{"compound": "C38H38O2", "space_group": "P-1", "method": "r²SCAN+rVV10", "electron mass 4° off the a-axis [mₑ]": 1.4, "electron effective mass m* along a direction tilted 4° from the reciprocal axis b* [mₑ]": 13}
{"compound": "LaWMoSi2C", "space_group": "Pmmm", "method": "r2SCAN", "average Bader volume of La [Å^3]": 20.1, "average Bader volume of W [Å^3]": 15.8, "average Bader volume of Mo [Å^3]": 14.9, "average Bader volume of Si [Å^3]": 18.2, "average Bader volume of C [Å^3]": 11.0}
{"compound": "Ru9Pd7As48", "space_group": "R-3", "method": "r2SCAN", "calculated bandgap [eV]": 0.00}
{"compound": "Sr2AgBiO6", "space_group": "P21/c", "method": "r2SCAN", "modulus of rigidity (G) [GPa]": 29.4, "tensile modulus [GPa]": 79.2, "lateral contraction ratio ν": 0.35, "density ρ [g/cm^3]": 6.52, "bulk modulus [GPa]": 74.7, "universal anisotropy index A^U": 6.9}
{"compound": "NpAl4", "space_group": "Imma", "method": "r2SCAN", "net spin moment [μ_B/atom]": 0.00}
{"compound": "YAl2", "space_group": "P63/mmc", "method": "r2SCAN", "partial DOS of Y 4d states at E_F per eV and Y atom": 1.01, "partial DOS of Al 3p states at E_F per eV and Al atom": 0.30}
{"compound": "Cs2RuBrCl5", "space_group": "I4mm", "method": "PBEsol", "electronic DOS in a window of about ±0.4 eV centered on the Fermi energy [states/eV per atom]": 0.458, "spin polarization around the Fermi energy [%]": -91.79, "Voigt–Reuss–Hill shear modulus [GPa]": 6.17, "aggregate Young's modulus Y (VRH) [GPa]": 15.76, "max. Γ phonon freq. (computed cell) [cm⁻¹]": 322.6, "largest atomic spin magnetic moment [μB]": 1.306}
{"compound": "Mn2Ni3Pt3", "space_group": "Pmmm", "system": "(112) surface, ending in Mn2Ni3Pt3 over Mn2Ni3Pt3", "method": "r2SCAN", "outward relaxation of surface Pt atoms relative to the slab center [Å]": -0.01, "outward relaxation of surface Mn atoms relative to the slab center [Å]": 0.07, "outward relaxation of surface Ni atoms relative to the slab center [Å]": -0.09}
{"compound": "CsLiHgS2", "space_group": "I-4m2", "system": "at the lattice parameters of CsLiHgSe2", "method": "HSE06", "calculated bandgap [eV]": 2.03}
{"compound": "Cu2P7", "space_group": "C2/m", "system": "neutral copper vacancy defect (VCu), Cu-rich chemical potentials, position 4i, (x, y, z) = (0.38, 0, 0.21)", "method": "r2SCAN", "defect formation energy without geometry optimisation [eV]": 1.31}
{"compound": "SnTaS4", "space_group": "C2/m", "method": "r²SCAN+rVV10", "DOS at E_F with SOC [per eV per atom]": 0.44}
{"compound": "CsZnNpTe3", "space_group": "Cmcm", "method": "r²SCAN+rVV10", "zz component of the Cs electric-field-gradient tensor in its principal axis system [×10²¹ V/m²]": 2.54, "EFG asymmetry (Cs)": 0.59, "Cs quadrupolar coupling magnitude [MHz]": 0.211, "highest NQR transition frequency for Cs [MHz]": 0.044, "zz component of the Zn electric-field-gradient tensor in its principal axis system [×10²¹ V/m²]": -3.19, "EFG asymmetry (Zn)": 0.44}
{"compound": "La2Pd2O5", "space_group": "P42/m", "system": "shear strain of +4.5% between the [001] and [110] directions", "method": "r2SCAN", "remark": "without LO-TO splitting", "highest phonon wavenumber at q = 0 (without LO–TO splitting) [cm⁻¹]": 565}
{"compound": "Ge-I", "system": "substitutional nitrogen adjacent to substitutional sulfur (NGe–SGe)", "method": "HSE06", "net magnetic moment of the defect with charge +1 [μB]": 0}
{"compound": "RuRh4", "space_group": "R-3m", "method": "G₀W₀@r²SCAN", "excited-electron lifetime at 2 eV from one-shot GW [fs]": 3.6, "hot-electron inelastic mean free path at 2 eV calculated with G0W0 [nm]": 4.2, "hot-electron inelastic mean free path at 5 eV calculated with G0W0 [nm]": 2.4, "hot-hole lifetime at 2 eV (G0W0) [fs]": 3.5, "hole IMFP at 2 eV (G0W0) [nm]": 1.9}
{"compound": "Fm-3m Rb2Se(111) on Fm-3m Li2Se(111)", "method": "r²SCAN+rVV10 with HSE06 band edges", "valence-band offset (film minus the substrate) [eV]": 0.427, "conduction-band offset (film minus the substrate) [eV]": -0.618}
{"compound": "C12H18CdN10O10P2", "space_group": "P-1", "method": "r²SCAN+rVV10", "splitting of the top two valence bands [eV]": 0.09}
{"compound": "ordered Ga0.75Al0.25P", "space_group": "I-42m", "system": "phosphorus-on-aluminum antisite defect (PAl)", "method": "r²SCAN with HSE06 band edges", "unpaired electron number in the q = +2 state": 0.00, "unpaired electron number in the q = +1 state": 1, "unpaired electron number in the q = 0 state": 0.00, "unpaired electron number in the q = -1 state": 1}
{"compound": "Sc6Pb5", "space_group": "Ibam", "method": "r2SCAN", "plasma frequency ω_p [eV]": 1.60, "rms band velocity at the Fermi level [×10⁵ m/s]": 1.90, "resistivity–mean free path product (ρλ) [×10⁻¹⁶ Ω m²]": 42.4, "minimum unscreened plasma frequency [eV]": 1.44, "largest principal plasma frequency [eV]": 1.74, "ρ × λ (best axis) [×10⁻¹⁶ Ω m²]": 41.8}
{"compound": "K4O(NO2)2", "space_group": "Ccce", "method": "r2SCAN", "average QTAIM charge of K [e]": 0.83, "average QTAIM charge of N [e]": 0.44, "average QTAIM charge of O [e]": -0.84}
{"compound": "Ba2MgSbO6", "space_group": "Fm-3m", "method": "r2SCAN", "remark": "doubtful", "ρ(300 K) [micro-ohm cm]": 50.6}
{"compound": "cubic NbN (100)/WSi2 (001) stack", "method": "r²SCAN+rVV10", "ideal work of separation [J/m^2]": 3.63, "shortest interfacial contact distance [Å]": 1.78, "ΔΦ (film relative to the substrate) [eV]": -1.38}
{"compound": "Cu2VBr6", "space_group": "C2/c", "method": "r²SCAN+U+rVV10", "spin polarization of the current [%]": 100}
{"compound": "YCuO3", "space_group": "Pbcm", "system": "holes", "method": "r²SCAN + SOC", "remark": "The undoped crystal's own electrons and holes change the coefficient by 10 μV/K or more up to 10¹⁸ per cm³ at 900 K, and the second set's often at heavier doping and lower temperature too. Those values hang on the gap, and on giving electrons and holes the same relaxation time. r2SCAN usually makes a gap too narrow", "maximum power factor divided by relaxation time at room temperature [×10¹⁰ W/(m K² s)]": 13, "maximum power factor divided by relaxation time at 600 K [×10¹⁰ W/(m K² s)]": 24, "maximum power factor divided by relaxation time at 900 K [×10¹⁰ W/(m K² s)]": 30}